Simulation summary

At the DFT (r2SCAN) level, NbFe4Al (F-43m) shows a compression modulus of 153 GPa.

At the DFT (PBEsol) level, TlRhRuTi (F-43m, No. 216) (lattice fixed to that of TiRuRhAl) shows a compression modulus of 371 GPa.

At the DFT (r2SCAN) level, V2TiN (P4/nmm, No. 129) shows a compression modulus of 200 GPa.

According to DFT (r2SCAN), ordered Cd0.8Zn0.2S (I-4, No. 82) has a compression modulus of 64 GPa.

According to DFT (r2SCAN), Al5Ru6Si (Cmmm, No. 65) has a compression modulus of 232 GPa.

At the DFT (PBEsol) level, TiV2Si2C5 (P3m1) shows a compression modulus of 207 GPa.

At the PET-OMat-S (machine-learned potential) level, In3BNSb3 (R3m, No. 160) shows a compression modulus of 43 GPa.

At the PET-OMAD-S (machine-learned potential) level, W2GePt3 (Cm, No. 8) shows a compression modulus of 270 GPa.

At the PET-MAD-S 1.6 (machine-learned potential) level, Al10IrCu (Pmmm, No. 47) (m/n superlattice, m = 1, n = 1) shows a compression modulus of 99 GPa.

At the DFT (r2SCAN) level, SnTi2Sc (Cmcm, No. 63) shows a compression modulus of 93 GPa.

At the DFT (PBEsol) level, LaGdON (P2/m, No. 10) shows a compression modulus of 147 GPa.

At the DFT (r2SCAN) level, RuFe2ScC (P4/mmm, No. 123) shows a compression modulus of 175 GPa.

At the DFT (r2SCAN) level, Hf2Y2O5Se2 (I4/mmm, No. 139) shows a compression modulus of 123 GPa.

At the DFT (r2SCAN) level, AgNi3La2Si4 (P-4m2, No. 115) shows a compression modulus of 124 GPa.

According to DFT (r2SCAN), Zn6AgCa12 (Im-3, No. 204) has a compression modulus of 25 GPa.

At the DFT (r2SCAN) level, Ga3VTi4 (I4/mmm, No. 139) shows a compression modulus of 137 GPa.

At the DFT (r2SCAN) level, SrLaAlTiO6 (F-43m) shows a compression modulus of 199 GPa.

At the r2SCAN+rVV10 level, MgSnAs8 (C2221) shows a compression modulus of 51 GPa.

At the DFT (r2SCAN) level, ordered YAs0.25P0.75 (Cmmm, No. 65) shows a compression modulus of 88 GPa.

At the DFT (r2SCAN) level, Ga2Rh3Sc (Cmmm, No. 65) shows a compression modulus of 188 GPa.

According to DFT (PBEsol), ordered LaZnAl0.25In0.75 (Pm, No. 6) has a compression modulus of 58 GPa.

According to DFT (r2SCAN), Ca2YSnO (P4/mmm) has a compression modulus of 70 GPa.

At the PET-OMat-S (machine-learned potential) level, TaYC2 (R-3m, No. 166) shows a compression modulus of 205 GPa.

According to DFT (r2SCAN), CrYTeO6 (P-31c, No. 163) has a compression modulus of 162 GPa.

At the DFT (r2SCAN) level, vanadium diphosphide (VP2) (C2/m, No. 12) shows a compression modulus of 160 GPa.

At the Stillinger-Weber (force field) level, ordered CdS0.5Se0.5 (P3m1, No. 156) shows a compression modulus of 57 GPa.

At the DFT (r2SCAN) level, BaGe6N8 (Imm2) shows a compression modulus of 131 GPa.

According to DFT (r2SCAN), GaCo2Y6 (Immm, No. 71) has a compression modulus of 53 GPa.

According to DFT (r2SCAN), ordered Sr0.25Ca0.75F2 (Pm-3m, No. 221) has a compression modulus of 85 GPa.

At the DFT (r2SCAN) level, Ti6MnCu (I4/mmm) shows a compression modulus of 116 GPa.

At the DFT (r2SCAN) level, double perovskite IrCeSr2O6 shows a compression modulus of 151 GPa.

According to PET-MAD-S 1.6+D3(BJ) (machine-learned potential), Cs2Tl3I4Br (C2/m) has a compression modulus of 13 GPa.